DFT results

Crystal; Symmetry; Method; Remark; Result
SrNa₂GeS₄; R3c; optB88-vdW; -; volume of the unit cell (hexagonal axes, 144 atoms) 3349 Å³
NiPtCu12; P-1; GFN1-xTB (tight binding); -; "volume of the unit cell (Z = 1) 195.8 Å³; volume per atom 13.99 Å³"
Ti₅Pb₉O₂₈; P1̄; r²SCAN+U+rVV10; -; "volume of the unit cell 517.0 Å³; number of atoms in the cell 42"
FeCsI₄; I4̄; r2SCAN; -; "volume of the unit cell 547.1 Å³; number of atoms in the cell 12"
B2 AlNi; Pm-3m; PBEsol; -; volume of the unit cell (2 atoms) 23.46 Å³
Ga2B2N3Sb; Pmm2; PBE+D3(BJ); -; volume of the unit cell (Z = 1) 97.87 Å³
Cu3I2Cl; C2/m; HSE06+D3; -; "volume of the unit cell 568.1 Å³; number of atoms in the cell 24"
PbZr₃Ba₄O₁₂; Im3̄m; HSE06; -; "volume of the unit cell 596.7 Å³; number of atoms in the cell 40"
WNbCe₂N₆; P2₁/c; r2SCAN; -; volume of the unit cell (Z = 2) 248.4 Å³
RuMnLa₂O₆; R3̄; r²SCAN+U; -; volume of the unit cell (hexagonal axes, Z = 3) 379.5 Å³
LuScV2O8; I-4m2; HSE06; -; "volume of the unit cell 293.8 Å³; number of formula units Z 2"
In₅CuCa; P4/mmm; r2SCAN; -; "volume of the unit cell 165.1 Å³; number of formula units Z 1; volume per atom 23.59 Å³"
MgMn2O4; P1; r²SCAN+U; -; volume of the unit cell (Z = 4) 300.4 Å³
In₃Ga₃Zn₂; C2/m; MACE-MPA-0 (machine-learned potential); -; "volume of the unit cell 339.5 Å³; number of formula units Z 2; volume per atom 21.22 Å³"
CeNaS₂; R3̄m; PBEsol; -; "volume of the unit cell (hexagonal axes) 283.9 Å³; number of atoms in the cell 12"
BiAlRbH; R3m; HSE06; -; "volume of the unit cell (hexagonal axes) 350.0 Å³; number of atoms in the cell 12"
2H-AlAuO₂; -; r²SCAN+rVV10; -; volume of the unit cell (8 atoms) 88.24 Å³
BiIn; P6₃/mmc; PBEsol; -; "volume of the unit cell 119.8 Å³; number of atoms in the cell 4"
CuBiP₂Se₆; P3̄1c; r²SCAN+rVV10; -; "volume of the unit cell (Z = 2) 492.8 Å³; volume per atom 24.64 Å³"
ZrHfSe₂Te₂; P2/m; rVV10; -; volume of the unit cell (6 atoms) 173.3 Å³
Zr2ScIr6Co3; C2/m; HSE06; doubtful: it relaxed to a cell whose proportions differ from the given one's by over 8%; "volume of the unit cell 364.5 Å³; number of formula units Z 2"
RuNiGe2Si2; R-3m; r2SCAN; -; volume of the unit cell (hexagonal axes, 18 atoms) 269.0 Å³
Ba2CeRhO6; Fm-3m; r2SCAN; -; "volume of the unit cell 594.4 Å³; number of atoms in the cell 40"
Sn₄ZnSe₅; I4; PET-MAD-S 1.6 (machine-learned potential); -; "volume of the unit cell 528.9 Å³; number of atoms in the cell 20; volume per atom 26.45 Å³"
YIrPtSi2; P4/nmm; r2SCAN; -; "volume of the unit cell 167.7 Å³; number of formula units Z 2"
orthorhombic CrB; -; HSE06; -; volume of the unit cell (Z = 4) 66.88 Å³
Mn₂BaN₃; Cmcm; PET-OMat-S (machine-learned potential); -; volume of the unit cell (24 atoms) 369.2 Å³
Pt₅MnSb; P4/mmm; PBEsol; -; "volume of the unit cell (7 atoms) 115.4 Å³; volume per atom 16.49 Å³"
Cr3Si-type V₃Ge; -; HSE06; -; "volume of the unit cell 105.0 Å³; number of atoms in the cell 8"
SrCuP; P-6m2; PBEsol; -; "volume of the unit cell 60.66 Å³; number of atoms in the cell 3"
HgCd₂SnS₄; I4̄2m; LDA; -; "volume of the unit cell (Z = 2) 413.4 Å³; volume per atom 25.83 Å³"
Ru₂TaGd; Fm3̄m; r2SCAN; -; volume of the unit cell (Z = 4) 279.4 Å³